DFT results

the Bethe-Salpeter equation for an X-ray absorption spectrum (on r2SCAN's bands) gives delafossite CuO<sub>2</sub>Sm a BSE-calculated cross-section σ at the first peak of the oxygen K-edge NEXAFS spectrum of 2.13 Mb.
the Bethe-Salpeter equation for an X-ray absorption spectrum (on r2SCAN's bands) gives I<sub>3</sub>OTa (C2/m, no. 12) (element: O) a BSE-calculated cross-section σ at the first peak of the oxygen K-edge NEXAFS spectrum of 3.02 Mb.